Simulation summary

Crystal & Space group & Theory & Result \\
\hline
monoclinic Be$_2$Sn$_2$As$_3$P & C2 & r²SCAN & volume of the unit cell 345.9 Å³; number of formula units Z 2 \\
Ag4PdCuSn2 & Pm & PET-OMat-S (machine-learned potential) & cell volume V 144.2 Å³; number of formula units Z 1; volume per atom 18.03 Å³ \\